In5AlP5Sb in Pmm2, No. 25 by r²SCAN → computed E_g 0.67 eV
Ca4Bi2Te in I-42d, No. 122 by r2SCAN+rVV10 → root-mean-square displacement of Ca along one axis at 298 K 0.114 angstrom, root-mean-square displacement of Bi along one axis at 298 K 0.099 angstrom, root-mean-square displacement of Te along one axis at 298 K 0.107 angstrom
Ca2Ag9Sn in R-3m, No. 166 by r²SCAN → average Bader volume of Ca 14.9 Å3, average Bader volume of Ag 21.2 Å3, average Bader volume of Sn 30.0 Å3
La6C2O2N in C2/m, No. 12 by r²SCAN → nearest-neighbour La–N distance 2.50 angstrom, nearest-neighbour La–C distance 2.53 angstrom, nearest-neighbour La–O distance 2.63 angstrom